Calculated properties

TiNb5Al2 (space group P-4m2, #115) | vdW-DF2 | density of states within about 0.2 eV of the Fermi energy: 1.657 states/eV per atom
TiRhAgAl (space group I-4m2, #119), cell parameters taken from TiCoAgAl | r²SCAN-L | density of states within about 0.2 eV of the Fermi energy: 0.827 states/eV per atom | average Fermi velocity: 2.607 10⁵ m/s
Al2V3Mo2 (space group C2/m, #12), cell parameters taken from Hf2V3Mo2 | r²SCAN+SOC | density of states within about 0.2 eV of the Fermi energy: 0.732 states/eV per atom
VFe (space group P4/mmm) | GGA-PBEsol | density of states within about 0.2 eV of the Fermi energy: 1.324 states/eV per atom | average Fermi velocity: 2.814 10⁵ m/s | degree of spin polarisation around EF: 61.31 % | max. atomic spin moment ms: 0.984 μB; vs observed: VFe (Pm-3m): ordered moment 0.91 μB (for Fe, ordered alloy, average Fe moment)
YSi2 (space group P6/mmm), +3.6% shear strain between [0001] and [1-100] | rev-vdW-DF2 | density of states within about 0.2 eV of the Fermi energy: 0.581 states/eV per atom | average Fermi velocity: 6.934 10⁵ m/s | E_strained − E_unstrained: 3.450 meV/atom | σ_shear: 1.705 GPa
InPS2 (space group R-3m, #166) | GGA-PBEsol | density of states within about 0.2 eV of the Fermi energy: 0.229 states/eV per atom | average Fermi velocity: 6.842 10⁵ m/s
TiRhAg2 (space group I4/mmm, #139), at p = 4.5 GPa | HSE | density of states within about 0.2 eV of the Fermi energy: 0.316 states/eV per atom | average Fermi velocity: 5.050 10⁵ m/s
Ag2AuSb4 (space group C2/m, #12), cell parameters taken from Ag2AuIn4 | optB88-vdW | density of states within about 0.2 eV of the Fermi energy: 0.460 states/eV per atom
CaCu2Si2 (space group I4/mmm, #139), at p = 16 GPa | PBEsol+SOC | density of states within about 0.2 eV of the Fermi energy: 0.284 states/eV per atom
SrPd2In (space group Pmma, #51), (001)-plane biaxial strain: -1% | GGA-PBEsol | density of states within about 0.2 eV of the Fermi energy: 0.422 states/eV per atom | E_strained − E_unstrained: 2.025 meV/atom | mean in-plane stress (negative in compression): -1.460 GPa
NbPt5Zn2 (space group I4/mmm), -2% biaxial strain in the (001) plane | r²SCAN | density of states within about 0.2 eV of the Fermi energy: 0.358 states/eV per atom | E_strained − E_unstrained: 10.26 meV/atom | mean in-plane stress (negative in compression): -5.885 GPa
MoAu6Zn (space group P4/mmm) | r²SCAN+rVV10 | density of states within about 0.2 eV of the Fermi energy: 0.390 states/eV per atom | degree of spin polarisation around EF: -32.85 % | max. atomic spin moment ms: 2.862 μB